Simulation summary

formula  symmetry  theory  result
Cu2LaSbO2SSe  Imm2  SevenNet-l3i5+D3(BJ) (machine-learned potential)  unit cell volume (Z = 4) 519.6 Å³
TiK2SiO5  Cmc2_1, orthorhombic  r²SCAN  volume of the conventional unit cell 638.6 Å³; number of formula units Z 4
half-Heusler PtTiGe  -  r²SCAN  cell volume V 210.4 Å³; number of atoms in the cell 12
WSi2  C2/m, monoclinic  r²SCAN  unit cell volume (12 atoms) 169.9 Å³
Sn2BAs  Cmcm, orthorhombic  HSE06  unit-cell volume (16 atoms) 326.2 Å³; volume per atom 20.39 Å³
NiPd2IrSi4  Pm, monoclinic  MACE-MPA-0 (machine-learned potential)  conventional cell volume 225.3 Å³; number of atoms in the cell 16
AlGa4P2As3  I-4m2, tetragonal  PET-OMat-S (machine-learned potential)  cell volume V 450.8 Å³; number of formula units Z 2
CuLuMgP2  P3m1, trigonal  r²SCAN  unit cell volume (Z = 1) 91.67 Å³
HgCdTe2  Pmn2_1, orthorhombic  Stillinger-Weber (force field)  unit cell volume (8 atoms) 270.7 Å³; volume per atom 33.84 Å³
ScSbSeTe2  R3m, rhombohedral  rVV10  cell volume (hexagonal axes, 15 atoms) 454.6 Å³
GdVO4  P4/nbm  r2SCANh  unit-cell volume (Z = 2) 144.3 Å³; volume per atom 12.02 Å³
Lu24Cu23TiO72  P-1  r2SCAN+U  volume of the unit cell 1303 Å³; number of atoms in the cell 120; volume per atom 10.86 Å³
BiWO4  Pnc2, orthorhombic  HSE06  cell volume (12 atoms) 178.2 Å³
rocksaline WMgN2  -  r2SCAN+rVV10  unit cell volume 77.04 Å³; number of atoms in the cell 8; volume per atom 9.630 Å³
WSTe  P6_3mc, hexagonal  rev-vdW-DF2  volume of the unit cell 129.9 Å³; number of atoms in the cell 6
KSrBiO3  P-3  r²SCAN  unit cell volume (12 atoms) 231.5 Å³; volume per atom 19.29 Å³